Simulation summary

* LiAgTcCl$_{6}$ (space group #163): DFT-r2SCAN energy above hull 2 meV/atom, cohesive energy 3.24 eV/atom, density 3.51 g/cm³